DFT results

compound	symmetry	theory	remark	result
Ag$_{2}$Te$_{2}$Se	R$\bar{3}$m	r²SCAN+rVV10	-	total spin moment 0.00 μB/formula unit
Os$_{3}$Ir$_{7}$Al$_{11}$	R3m	r2SCAN meta-GGA	-	total magnetic moment per formula unit 0.00 μB
MnFe$_{2}$Ni$_{9}$	P4/mmm	WC	-	magnetic moment 14.39 μB per formula unit
CrNi$_{2}$Te$_{4}$	C2/m	HSE06 hybrid DFT	doubtful; another spin order may be lower	total spin moment 1.04 μB/formula unit
Cs$_{2}$MoOBr$_{5}$	I4mm	BEEF-vdW	another spin order may be lower	net magnetic moment 1.00 μB/formula unit
C15 GdFe2	Fd-3m	BLYP	-	total magnetic moment per formula unit 3.46 Bohr magnetons
MoNiSi	Pnma	r2SCAN meta-GGA	-	magnetic moment per formula unit 0.00 μB
LiBa$_{2}$IrGe$_{2}$	P2$_{1}$	DFT (PBE)	-	total spin moment 0.00 μB/formula unit
Ba$_{3}$Fe$_{2}$Ga$_{2}$Al$_{2}$O$_{12}$	P2$_{1}$	r²SCAN+U	-	total spin moment 0.00 μB/formula unit
MgFe$_{2}$Cr$_{3}$O$_{8}$	R3m	r²SCAN+U	-	total magnetic moment per formula unit 0.00 μB
LaPt$_{3}$B	P4mm	r2SCAN meta-GGA	-	net magnetic moment 0.00 μB per formula unit
Hf$_{2}$SiAs$_{3}$	P$\bar{4}$m2	DFT (PBEsol)	-	total spin moment 0.00 μB/formula unit